DFT results

With r2SCAN with HSE06's shift, we obtain for amorphous Se$_{61}$Sb$_{21}$Ge$_{18}$ (remark: a learned potential made the glass) a refractive index (1550 nm) of 2.899.
With rVV10, we obtain for a 2D sheet of PtTeSe$_4$ (space group C2/m, No. 12) (1L) an energy of cleavage of 0.46 J/m2.
With HSE06, we obtain for spinel CdIn$_2$Se$_4$ (space group Fd-3m, No. 227) a theoretical direct band gap of 1.28 eV and a theoretical fundamental gap including spin–orbit effects of 1.09 eV. Measurements on CdIn2Se4 (α, P-42m) find a smallest direct gap of 1.73 eV (absorption edge) and a band gap of 1.48 eV (indirect, optical absorption).
Calculations on F vacancy in BaGeOF4 (space group Pbcm) (site 8e at 0.32 0.58 0.52) with DD-RSH-CAM (remark: further charges may be stable) yield a (+/−) CTL above the VBM of 6.52 eV and a (+/−) CTL below the CBM of 2.78 eV.
Calculations on the scandium nitride Sc$_2$N (space group P6$_3$mc, No. 186) with r²SCAN yield a formation energy per atom of -1.42 eV per atom.
Calculations on Co$_4$P$_6$N$_{12}$O (space group I-43m, No. 217) with PET-OMat-S (machine-learned potential) (remark: not the ground state) yield a G$_{Hill}$ of 76.38 GPa, a Hill-averaged Young's modulus of 196.0 GPa, a stiffness matrix element C11 of 231.5 GPa, a stiffness matrix element C12 of 110.5 GPa, a stiffness matrix element C44 of 89.24 GPa and a Hill-averaged Poisson ratio of 0.283.
Calculations on C$_{19}$H$_{18}$O$_3$ (space group Cc, No. 9) with r2SCAN+rVV10 yield a Bader partial charge averaged over C sites of 0.13 e, a Bader partial charge averaged over H sites of 0.06 e and a Bader partial charge averaged over O sites of -1.16 e.
Calculations on the radium zinc americium sulfide RaZnAm$_2$S$_5$ (space group I4/mcm, No. 140) with r²SCAN yield a closest Zn–S contact distance of 2.30 angstrom, a closest Am–S contact distance of 2.76 angstrom and a closest Ra–S contact distance of 3.40 angstrom.
Calculations on Rb3Ba2US6 (space group C2/m) with r2SCAN+rVV10 yield a VBM-referenced center of mass of the occupied U 5f partial DOS of -0.79 eV, a sulfur 3p occupation number per atom of 5.0 and a VBM-referenced center of mass of the occupied S 3p partial DOS of -1.56 eV.
With r²SCAN, we obtain for the (012) face of hafnium titanium silicide Hf$_3$TiSi$_4$ (space group Pm, No. 6) (terminated by Si over Si and HfTi) a workfunction of 4.24 eV.
Calculations on LaMg7 (space group P-6m2) with r²SCAN yield an average Bader volume of La of 36.3 Å³ and an average Bader volume of Mg of 24.0 Å³.
Calculations on SrGaAlS4 (space group P4/nbm) (at 300 K) with r²SCAN yield a lattice thermal conductivity along the a axis within a single 100 nm grain of 1.6 W m⁻¹ K⁻¹, a lattice thermal conductivity along the b axis within a single 100 nm grain of 1.6 W m⁻¹ K⁻¹ and a grain-interior phonon thermal conductivity parallel to c at 100 nm grain size of 5.4 W m⁻¹ K⁻¹.
Calculations on amorphous Se$_{51}$Ge$_{35}$Sb$_{14}$ with r2SCAN+rVV10 (remark: a learned potential made the glass) yield an ion-clamped dielectric constant of 11.7 and an ε$_s$ of 21.6.
Calculations on Cs2Rb2OI2 (space group I4/mmm) with r2SCAN+rVV10 yield an in-plane (ab) hole effective mass of 1.1 m₀.
Calculations on the zinc tungsten molybdenum oxide Zn$_2$WMo$_2$O$_8$ (space group Cmc2$_1$, No. 36) with HSE06 yield a theoretical band gap of 2.80 eV.
Calculations on Ti$_6$CSe$_2$ (space group C2/m, No. 12) with rMS-RPBEl yield a density of states N(E) averaged over approximately E$_F$ ± 0.2 eV of 0.682 states/eV per atom.
With r²SCAN, we obtain for La47Ni15ZnC (space group Cm) a formation energy per atom of -0.16 eV per atom.
With GGA-PBEsol, we obtain for intermetallic Pt$_4$Ni$_4$Ga (space group I4/mmm, No. 139) (remark: without LO-TO splitting) a highest optical phonon frequency at Γ of 252 cm⁻¹.
With r²SCAN, we obtain for BaCu4Ga2 (space group I4/mcm) a gallium 4p occupation number per atom of 2.9 and a centroid of the occupied Ga 4p PDOS (E$_F$ = 0) of -2.68 eV.
With HSE06 + SOC, we obtain for the sodium copper titanium sulfide NaCuTiS$_3$ (space group Pnma, No. 62) a σ$_a$/τ (undoped, 600 K) of 7.1e-05 ×10¹⁸ per Ω m s, an undoped electrical conductivity over relaxation time along the b axis at 600 K of 0.0029 ×10¹⁸ per Ω m s, an undoped electrical conductivity over relaxation time along the b axis at 900 K of 0.097 ×10¹⁸ per Ω m s, a relaxation-time-normalized electrical conductivity of the undoped crystal parallel to the c axis at 600 K of 0.00054 ×10¹⁸ per Ω m s and a relaxation-time-normalized electrical conductivity of the undoped crystal parallel to the c axis at 900 K of 0.018 ×10¹⁸ per Ω m s.
Calculations on the sodium aluminum hydride NaAlH$_4$ (space group Cmcm, No. 63) with HSE06+BSE yield an E$_b$ (lowest direct exciton) of 0.910 eV, a lowest dipole-allowed exciton energy of 5.517 eV and an index of refraction n at a wavelength of 589 nm accounting for electron-hole attraction of 1.901.
With r²SCAN, we obtain for ZrInGa2 (space group P4/mmm) a gallium 4s occupation number per atom of 1.1, a centroid of the occupied Ga 4s PDOS (E$_F$ = 0) of -6.50 eV, a gallium 4p occupation number per atom of 2.0 and a centroid of the occupied Ga 4p PDOS (E$_F$ = 0) of -3.87 eV.
With r²SCAN, we obtain for the magnesium mercury selenide MgHgSe$_2$ (space group I-42d, No. 122) a formation energy per atom of -0.85 eV per atom.
Calculations on MgMnPF (space group P4/nmm, No. 129) with HSE06 with independent particles yield an independent-particle optical dielectric constant from the HSE06 band structure of 7.84 and an α at 248 nm based on the HSE06 electronic structure of 73.91 per μm.
With r²SCAN, we obtain for intermetallic Hf$_3$Cu$_2$Ga$_4$ (space group Cm, No. 8) a N_5d(E$_F$) of Hf in states/(eV·Hf atom) of 0.83, a N_3d(E$_F$) of Cu in states/(eV·Cu atom) of 0.14, a N_4s(E$_F$) of Ga in states/(eV·Ga atom) of 0.016 and a N_4p(E$_F$) of Ga in states/(eV·Ga atom) of 0.18.
Calculations on marcasite-type RuP2 (space group Pnnm) with r2SCAN+rVV10 yield a theoretical direct band gap of 1.13 eV.
With r2SCAN and r2SCAN+rVV10, we obtain for the barium sulfide BaS$_3$ (space group P2$_1$2$_1$2, No. 18) (remark: signs depend on the cell's orientation) an electronic term of the EO tensor element r$_{41}$ of -0.25 pm/V, an electronic term of the EO tensor element r$_{63}$ of -0.39 pm/V and an electronic term of the EO tensor element r$_{52}$ of -0.38 pm/V.
Calculations on Zr2RuPdSb2 (space group I-42d) with r²SCAN yield an ab-plane effective electron mass of 0.75 m₀ and an electron effective mass along the c axis of 1.3 m₀.
With r2SCAN+U+rVV10, we obtain for the manganese tin chloride Mn$_3$SnCl$_8$ (space group R-3m, No. 166) a closest Mn–Cl contact distance of 2.55 angstrom and a closest Sn–Cl contact distance of 2.79 angstrom.
With r²SCAN, we obtain for Sc$_2$Pt$_4$GeSi (space group Amm2, No. 38) a Fermi-level density of states g(E$_F$) in the presence of SOC of 0.27 per eV per atom.
Calculations on Sr2RuTaO6 (space group C2/m) with r²SCAN yield a total magnetic moment per atom of 0.10 Bohr magnetons per atom.
Calculations on the (100) surface of VTaC2 (space group C2/m) (12.9 Å film) with r²SCAN yield a density of states N(E) averaged over approximately E$_F$ ± 0.2 eV of 0.415 states/eV per atom.